DFT results

With PBEsol, we obtain for Pb$_{2}$FeTaO$_{6}$ (lead iron tantalum oxide) (P4/mmm, No. 123) (remark: not the ground state) a unit cell volume of 125.4 Å³ and a number of atoms in the cell of 10. With r2SCAN, we obtain for Pd$_{3}$TeSe$_{5}$ (R3, No. 146) a conventional cell volume (hexagonal axes, Z = 3) of 572.8 Å³. Calculations on Mg3Pd4Pb2 (P-3m1) with r2SCAN yield a volume of the unit cell of 162.3 Å³ and a number of atoms in the cell of 9. With r2SCAN, we obtain for intermetallic TiRh$_{6}$Al$_{5}$ (Cmmm, No. 65) a cell volume V (24 atoms) of 323.6 Å³. Calculations on Ti$_{3}$W$_{3}$Al$_{2}$C$_{4}$ (titanium tungsten aluminum carbide) (P-3m1, No. 164) with r2SCAN yield a volume of the unit cell of 149.8 Å³, a number of atoms in the cell of 12 and a volume per atom of 12.48 Å³. Calculations on GaIrV2O8 (Cm) with r2SCAN+U yield a conventional cell volume of 242.9 Å³ and a number of formula units Z of 2. With r2SCAN, we obtain for Ta$_{2}$V$_{3}$Ge (tantalum vanadium germanide) (P6$_{3}$/mmc, No. 194) a unit cell volume of 179.0 Å³ and a number of formula units Z of 2. Calculations on SrMgCu$_{2}$Si$_{2}$ (strontium magnesium copper silicide) (P-3m1, No. 164) with PET-OMAD-S (machine-learned potential) yield a unit cell volume of 107.2 Å³, a number of formula units Z of 1 and a volume per atom of 17.86 Å³. Calculations on Li$_{4}$SiCS$_{6}$ (C2, No. 5) with PBE yield a conventional cell volume of 463.7 Å³ and a number of atoms in the cell of 24. Calculations on Mg$_{2}$La$_{2}$Ag$_{2}$Si$_{3}$Ge (C2, No. 5) with SevenNet-0 (machine-learned potential) yield a unit-cell volume (20 atoms) of 414.6 Å³. Calculations on Y$_{4}$BS$_{3}$ (Cmmm, No. 65) with HSE06 yield a volume of the unit cell of 332.6 Å³, a number of atoms in the cell of 16 and a volume per atom of 20.78 Å³. With MACE-MPA-0+D3(BJ) (machine-learned potential), we obtain for monoclinic AlInGa4Sb6 (No. 8) a volume of the conventional unit cell (Z = 2) of 711.6 Å³. Calculations on Si$_{2}$CGe (P-4m2, No. 115) with PBEsol yield a volume of the unit cell (4 atoms) of 59.55 Å³. Calculations on Ca$_{2}$BiTaO$_{6}$ (calcium bismuth tantalum oxide) (I4/m, No. 87) with PET-OMat-S (machine-learned potential) yield a unit cell volume of 288.7 Å³ and a number of atoms in the cell of 20. With r2SCAN, we obtain for AgRh(PO$_{4}$)$_{2}$ (P-1, No. 2) a conventional cell volume (Z = 1) of 144.7 Å³. Calculations on intermetallic Ca$_{3}$Au$_{5}$Zn$_{6}$ (Pmmn, No. 59) with r2SCAN yield a unit cell volume (Z = 2) of 538.4 Å³. With r2SCAN, we obtain for Zr$_{2}$Si (zirconium silicide) (P-62m, No. 189) a unit cell volume (9 atoms) of 178.5 Å³. Calculations on MnTaO4 (P-1) with r2SCAN+rVV10 yield a volume of the unit cell (12 atoms) of 130.6 Å³. With PBEsol, we obtain for SnGeO$_{4}$ (Cmmm, No. 65) a volume of the conventional unit cell of 129.5 Å³ and a number of formula units Z of 2. With r2SCAN+rVV10, we obtain for InTeI (P3m1, No. 156) a conventional cell volume (3 atoms) of 118.9 Å³. With r2SCAN+rVV10, we obtain for LiGeSi$_{3}$As$_{4}$ (C2/m, No. 12) a conventional cell volume (Z = 4) of 820.1 Å³. With PBEsol, we obtain for In$_{5}$AlP$_{5}$Bi (P3m1, No. 156) a conventional cell volume (12 atoms) of 315.6 Å³. Calculations on Mn2ZnAs2 (P-3m1) with revPBE yield a cell volume (5 atoms) of 93.70 Å³ and a volume per atom of 18.74 Å³. With LDA, we obtain for CaAl$_{2}$Si$_{2}$ (calcium aluminum silicide) (P6$_{3}$/mmc, No. 194) a conventional cell volume of 201.2 Å³ and a number of formula units Z of 2. Calculations on C$_{6}$H$_{12}$PN$_{3}$ (R3m, No. 160) with r2SCAN+rVV10 yield a unit cell volume (hexagonal axes, 66 atoms) of 520.1 Å³. With r2SCAN, we obtain for Li$_{4}$Ni$_{3}$GaGe$_{2}$ (lithium nickel gallium germanide) (R3m, No. 160) a unit cell volume (hexagonal axes, 30 atoms) of 360.9 Å³. Calculations on Sc$_{4}$P$_{3}$S (Cmmm, No. 65) with HSE06 yield a unit cell volume of 293.6 Å³, a number of formula units Z of 2 and a volume per atom of 18.35 Å³. With optB86b-vdW, we obtain for ceria (CeO$_{2}$) a unit cell volume (12 atoms) of 160.9 Å³ and a volume per atom of 13.41 Å³. Calculations on Ca2AgInTe4 (I-42m) with LDA yield a unit cell volume (Z = 2) of 583.7 Å³ and a volume per atom of 36.48 Å³. With rev-vdW-DF2, we obtain for SnO$_{2}$ (tin oxide) (P6$_{4}$22, No. 181) a volume of the unit cell (9 atoms) of 207.1 Å³. With BLYP, we obtain for C15 LuRh$_{2}$ (Fd-3m, No. 227) a volume of the conventional unit cell (Z = 8) of 436.1 Å³. Calculations on Au$_{4}$Ga$_{4}$Se$_{6}$TeS (Amm2, No. 38) with PBE yield a unit cell volume of 1220 Å³ and a number of atoms in the cell of 32.